Calculated properties

When Mg on La's site in LaBiCu2O2Se2 (P4mm) (in the growth that favours it most) is calculated with r2SCAN with HSE06 band edges, the defect formation enthalpy with the Fermi energy at midgap is 0.46 eV.
We ran r2SCAN with HSE06 band edges on N incorporated on the Se sublattice in tetragonal AgCu2PSe4 (I-42m) (in the growth regime where the defect forms most readily) and found that its defect formation enthalpy with the Fermi energy at midgap is 1.95 eV.
We ran r2SCAN with HSE06 band edges on Cl incorporated on the O sublattice in wollastonite (CaSiO3) (P-1) (Wyckoff 2i, x = 0.24, y = 0.63, z = 0.52, growth conditions giving the defect its lowest formation energy) and found that its defect formation enthalpy with the Fermi energy at midgap is 1.64 eV.
When Cl incorporated on the O sublattice in monoclinic V2O3(SeO3)2 (P21/c) (Wyck. 4e, frac. coords 0.06 0.54 0.84, defect's lowest-energy growth limit) is calculated with r2SCAN+rVV10 with HSE06 band edges (remark: further charges may be stable), the defect formation enthalpy with the Fermi energy at midgap is 0.79 eV.
We ran r2SCAN with HSE06 band edges on Hg on In's site in Cu2HgIn2S5 (Cm) (site 2a at 0.79 0 0.81, in the growth that favours it most) and found that its defect formation enthalpy with the Fermi energy at midgap is 0.17 eV.
We ran r2SCAN+rVV10 with HSE06 band edges on a Hg monovacancy in cubic HgCd3S4 (P-43m) (in the growth regime where the defect forms most readily) (remark: further charges may be stable) and found that its defect formation enthalpy with the Fermi energy at midgap is 2.25 eV.
When Cr incorporated on the Ta sublattice in B-Ta2O5 (in the growth regime where the defect forms most readily) is calculated with r2SCAN with HSE06 band edges, the defect formation enthalpy with the Fermi energy at midgap is 1.24 eV.
When an O monovacancy in LiNbO3-type LiTaO3 (in the growth regime where the defect forms most readily) is calculated with r2SCAN with HSE06 band edges (remark: further charges may be stable), the defect formation enthalpy with the Fermi energy at midgap is -0.85 eV.
We ran r2SCAN with HSE06 band edges on Sb vacancy in Ba2NdSbO6 (R-3) (in the growth that favours it most) (remark: further charges may be stable) and found that its defect formation enthalpy with the Fermi energy at midgap is 4.81 eV.
When Cl incorporated on the O sublattice in monoclinic GaVO4 (C2/m) (Wyckoff 4i, x = 0.14, y = 0, z = 1.0, growth conditions giving the defect its lowest formation energy) is calculated with r2SCAN with HSE06 band edges (remark: further charges may be stable), the defect formation enthalpy with the Fermi energy at midgap is 1.26 eV.
When Br on N's site in ZrNBr (R-3m) (in the growth that favours it most) is calculated with r2SCAN+rVV10 with HSE06 band edges (remark: further charges may be stable), the defect formation enthalpy with the Fermi energy at midgap is 2.82 eV.
We ran r2SCAN with HSE06 band edges on an Al self-interstitial in tetragonal InAlP2 (P-4m2) (in the growth regime where the defect forms most readily) (remark: further charges may be stable) and found that its defect formation enthalpy with the Fermi energy at midgap is 3.36 eV.